Simulation summary

1. barium manganese oxide BaMnO₃ [P6₃mc, hexagonal]: PBE+D3 conventional cell volume 134.6 Å³, number of atoms in the cell 10, volume per atom 13.46 Å³
2. maleevite (BaSi₂B₂O₈): r²SCAN conventional cell volume (Z = 4) 606.8 Å³, volume per atom 11.67 Å³
3. lithium gold chloride LiAuCl₂ [R-3m, rhombohedral]: GGA-PBE conventional cell volume (hexagonal axes) 240.0 Å³, number of formula units Z 3
4. LiNiF3 [Pnma]: DFT-LDA conventional cell volume (20 atoms) 185.2 Å³
5. LaBrClI [Pm, monoclinic]: r²SCAN conventional cell volume (Z = 2) 259.0 Å³, volume per atom 32.38 Å³
6. Y-Hf-Ir compound YHfIr₂ [P4/mmm, tetragonal]: HSE conventional cell volume 74.50 Å³, number of formula units Z 1
7. lead mercury tin sulfide Pb₂Hg₃SnS₆ [P3m1, trigonal]: PET-OMat-S (machine-learned potential) conventional cell volume 287.3 Å³, number of formula units Z 1
8. lanthanum nickel oxide La₂NiO₄ [I4/mmm, tetragonal]: r²SCAN conventional cell volume (Z = 2) 187.7 Å³